Simulation summary

According to DFT-PBEsol, Pb2Mg3SnS6 (P3m1, trigonal) has an elastic stiffness constant C44 of 49.47 GPa, a Poisson's ratio (Voigt–Reuss–Hill average) of 0.271, a longitudinal wave velocity of the polycrystalline aggregate of 4.729 km s⁻¹, a speed of sound (shear waves, polycrystal) of 2.649 km s⁻¹ and a θD from the mean sound velocity of 317.3 K.

According to PET-MAD-S 1.6 (machine-learned potential), Rb2NaHgF6 (I4/m, tetragonal) has an elastic stiffness constant C44 of 14.96 GPa, a Poisson's ratio (Voigt–Reuss–Hill average) of 0.316, a longitudinal wave velocity of the polycrystalline aggregate of 3.600 km s⁻¹, a speed of sound (shear waves, polycrystal) of 1.867 km s⁻¹ and a θD from the mean sound velocity of 242.6 K.